We ran r²SCAN on HgTiO3 in R-3c and found that its nearest-neighbour bond length d(Ti–O) is 1.98 Å and its nearest-neighbour bond length d(Hg–O) is 2.24 Å.

When Co5Ni3 in I-4m2, No. 119 is calculated with r²SCAN, the nearest-neighbour bond length d(Co–Ni) is 2.44 Å, the minimum Ni–Ni interatomic distance is 2.44 Å and the minimum Co–Co interatomic distance is 2.45 Å.

We ran r2SCAN+rVV10 on Bi3SnS6 in P2_1/m, No. 11 and found that its nearest-neighbour bond length d(Sn–S) is 2.57 Å and its nearest-neighbour bond length d(Bi–S) is 2.62 Å.

When YMoGe in Pnma, No. 62 is calculated with r²SCAN, the minimum Mo–Mo interatomic distance is 2.62 Å, the nearest-neighbour bond length d(Mo–Ge) is 2.68 Å and the nearest-neighbour bond length d(Y–Ge) is 2.90 Å.

We ran r2SCAN+rVV10 on RbNiSnS3 in P2_1/m, No. 11 and found that its nearest-neighbour bond length d(Ni–S) is 2.25 Å, its nearest-neighbour bond length d(Sn–S) is 2.55 Å and its nearest-neighbour bond length d(Rb–S) is 3.35 Å.

When Am5Tc2O12 in C2/m is calculated with r²SCAN, the nearest-neighbour bond length d(Tc–O) is 1.97 Å and the nearest-neighbour bond length d(Am–O) is 2.31 Å.

We ran r2SCAN+rVV10 on Y3BiSb2 in Immm, No. 71 and found that its nearest-neighbour bond length d(Y–Sb) is 3.09 Å and its nearest-neighbour bond length d(Y–Bi) is 3.11 Å.

We ran r²SCAN on Sc2Ir12Si7 in P-6, No. 174 and found that its nearest-neighbour bond length d(Ir–Si) is 2.28 Å and its nearest-neighbour bond length d(Sc–Si) is 2.99 Å.

We ran r²SCAN on BaSr4Ca15 in P4/mmm, No. 123 and found that its minimum Ca–Ca interatomic distance is 4.02 Å, its nearest-neighbour bond length d(Sr–Ca) is 4.02 Å and its nearest-neighbour bond length d(Ba–Ca) is 4.05 Å.

We ran r2SCAN+rVV10 on rhombohedral graphite (C) in R-3m and found that its minimum C–C interatomic distance is 1.42 Å.

We ran r²SCAN on Pt3Cu7 in C2/m, No. 12 and found that its nearest-neighbour bond length d(Pt–Cu) is 2.55 Å and its minimum Cu–Cu interatomic distance is 2.57 Å.

We ran r²SCAN on La4Ru2Zn3 in C2/m and found that its nearest-neighbour bond length d(Ru–Zn) is 2.59 Å and its nearest-neighbour bond length d(La–Ru) is 2.61 Å.

When CsCu2I3 in Cmcm, No. 63 is calculated with r2SCAN+rVV10, the minimum Cu–Cu interatomic distance is 2.60 Å, the nearest-neighbour bond length d(Cu–I) is 2.63 Å and the nearest-neighbour bond length d(Cs–I) is 3.86 Å.

We ran r²SCAN on CaPdAg3 in P2_1/m, No. 11 and found that its nearest-neighbour bond length d(Pd–Ag) is 2.77 Å, its minimum Ag–Ag interatomic distance is 2.80 Å and its nearest-neighbour bond length d(Ca–Pd) is 2.88 Å.

We ran r²SCAN on Rh2PtAl3 in P4/mmm, No. 123 and found that its nearest-neighbour bond length d(Rh–Al) is 2.58 Å and its nearest-neighbour bond length d(Pt–Al) is 2.63 Å.

We ran r²SCAN on Ba2CmRuO6 in Fm-3m, No. 225 and found that its nearest-neighbour bond length d(Ru–O) is 1.96 Å, its shortest Cm–O bond length is 2.27 Å and its nearest-neighbour bond length d(Ba–O) is 2.99 Å.